Calculated properties

When potassium dichloroargentate(I) in #123 is calculated with PBE+D4, the unit-cell volume is 103.2 Å³, the number of formula units Z is 1 and the volume per atom is 25.79 Å³. We ran r2SCAN+rVV10 on B20 CoSi in P213 and found that its unit-cell volume (8 atoms) is 83.76 Å³.